When tetragonal Rb2PBr5 [I4mm, tetragonal] is calculated with HISS, the volume of the conventional unit cell is 574.6 Å³ and the number of atoms in the cell is 16. When CoAgSn4 [P4/mmm] is calculated with PET-OMat-S (machine-learned potential), the cell volume V is 139.0 Å³, the number of atoms in the cell is 6 and the volume per atom is 23.17 Å³. We ran r²SCAN on rhombohedral ZnCN2 [R-3m, rhombohedral] and found that its volume of the unit cell (hexagonal axes) is 127.1 Å³ and its number of formula units Z is 3. We ran mBEEF on NbO-type MoN and found that its cell volume is 67.77 Å³, its number of formula units Z is 3 and its volume per atom is 11.29 Å³. When monoclinic Li4MnCr3(PO4)4 [Pm, monoclinic] is calculated with r2SCAN+U, the cell volume (Z = 1) is 298.8 Å³ and the volume per atom is 10.67 Å³. We ran r2SCAN+rVV10 on Cs2RbCdI5 [I4/mcm] and found that its conventional cell volume is 1653 Å³ and its number of atoms in the cell is 36. When Sn2GeSi5 [Imm2] is calculated with SevenNet-l3i5 (machine-learned potential), the volume of the conventional unit cell is 780.4 Å³ and the number of formula units Z is 4. We ran GGA-PBEsol on tetragonal K2NaSbO4 [I-4, tetragonal] and found that its conventional cell volume is 293.4 Å³ and its number of formula units Z is 2. When Sr2AgCu2V3O12 [I41/a] is calculated with r²SCAN, the unit cell volume is 2037 Å³ and the number of atoms in the cell is 160. We ran r²SCAN on tetragonal Ga4N3P [I-42m, tetragonal] and found that its unit cell volume (16 atoms) is 213.4 Å³. When WGaAl4 [P6322] is calculated with r²SCAN, the cell volume V (Z = 2) is 181.3 Å³ and the volume per atom is 15.11 Å³. We ran HSE06 on monoclinic magnesium tantalum oxide (Mg2Ta2O7) [C2/m, monoclinic] and found that its cell volume is 298.9 Å³, its number of atoms in the cell is 22 and its volume per atom is 13.59 Å³. We ran r2SCAN+rVV10 on trigonal In4Al2PAs5 [P3m1, trigonal] and found that its volume of the conventional unit cell (Z = 1) is 309.6 Å³. We ran r2SCAN+U on CuMnVO5 [C2/c] and found that its conventional cell volume (Z = 4) is 378.9 Å³. When hexagonal vanadium nitride (VN) [P6_3mc, hexagonal] is calculated with PET-MAD-S 1.6 (machine-learned potential), the unit-cell volume (4 atoms) is 42.63 Å³. We ran r²SCAN on cubic intermetallic TiNbMnNi [F-43m, cubic] and found that its cell volume V (16 atoms) is 221.0 Å³.